DFT results

Calculations on AlB2-type B$_2$Cr with BLYP yield a unit cell volume of 23.97 Å³ and a number of formula units Z of 1.

Calculations on Be$_{10}$CdO$_{12}$Zn (#1) with PBE+D3(BJ) yield a volume of the conventional unit cell of 190.1 Å³ and a number of formula units Z of 1.

With rev-vdW-DF2, we obtain for Se$_4$SnTeZn$_4$ (#160) a unit cell volume (hexagonal axes) of 777.1 Å³, a number of atoms in the cell of 30 and a volume per atom of 25.90 Å³.

With PBEsol, we obtain for Mo$_3$Nb$_4$Ru (#47) a unit cell volume (8 atoms) of 128.6 Å³.

Calculations on Bi3InS6 (P21/m) with rev-vdW-DF2 yield a cell volume V (20 atoms) of 490.6 Å³.

With PBEsol, we obtain for AlAs$_2$TiTl (#115) a unit cell volume of 123.1 Å³ and a number of atoms in the cell of 5.

With r2SCAN, we obtain for LaYF6 (P-6) a volume of the unit cell (8 atoms) of 119.3 Å³.

Calculations on lithium nitrate (R-3c, no. 167) with r2SCAN+rVV10 yield a volume of the conventional unit cell (hexagonal axes, 30 atoms) of 276.6 Å³ and a volume per atom of 9.220 Å³.

With r2SCAN, we obtain for GaLa$_{12}$Pd$_{24}$Zn$_8$ (#221) a volume of the conventional unit cell of 913.9 Å³ and a number of formula units Z of 1.

With PBE, we obtain for HfO$_6$Pb$_2$Ti (#99) a volume of the unit cell of 139.0 Å³ and a number of formula units Z of 1.

With MACE-MPA-0 (machine-learned potential), we obtain for Na$_2$O$_4$Os (#189) a volume of the unit cell (Z = 3) of 263.2 Å³ and a volume per atom of 12.54 Å³.

Calculations on Br$_2$HgKNO$_3$ (#194) with r2SCAN+rVV10 yield a cell volume V of 364.8 Å³ and a number of atoms in the cell of 16.

Calculations on Zn2Ga3Ge5 (P-3m1) with r2SCAN yield a unit cell volume of 1629 Å³ and a number of atoms in the cell of 80.

Calculations on Ruddlesden–Popper O$_7$Ru$_2$Sr$_3$ (#139) with r2SCAN yield a cell volume (24 atoms) of 315.1 Å³.

Calculations on As$_2$Hg$_2$Zn (#19) with r2SCAN+rVV10 yield a volume of the unit cell (20 atoms) of 489.8 Å³.

Calculations on Al$_4$As$_2$NP (#160) with PBEsol yield a cell volume V (hexagonal axes, 24 atoms) of 453.3 Å³.

Calculations on Ga$_2$Mn$_2$S$_5$ (#164) with r2SCAN yield a volume of the unit cell of 182.6 Å³, a number of formula units Z of 1 and a volume per atom of 20.29 Å³.

With SevenNet-0+D3(BJ) (machine-learned potential), we obtain for La3Au3Bi2SbH3 (R3) a unit-cell volume (hexagonal axes, 36 atoms) of 761.2 Å³.

With r2SCAN, we obtain for GdO (Fm-3m) a unit cell volume of 115.8 Å³ and a number of atoms in the cell of 8.

Calculations on GaHg$_3$I$_3$In$_2$Te$_3$ (#157) with MACE-MPA-0+D3(BJ) (machine-learned potential) yield a unit cell volume of 421.1 Å³ and a number of formula units Z of 1.

Calculations on Sb$_2$SeZn (#160) with rVV10 yield a unit cell volume (hexagonal axes, Z = 3) of 360.4 Å³ and a volume per atom of 30.04 Å³.

With PBE+D3, we obtain for BaO$_{11}$V$_6$ (#194) a unit cell volume of 376.2 Å³, a number of formula units Z of 2 and a volume per atom of 10.45 Å³.

With r2SCAN, we obtain for AgAuLa$_2$Zn$_4$ (#38) a volume of the conventional unit cell of 330.9 Å³ and a number of atoms in the cell of 16.

With r2SCAN, we obtain for CeOSe (#216) a unit cell volume (12 atoms) of 248.9 Å³.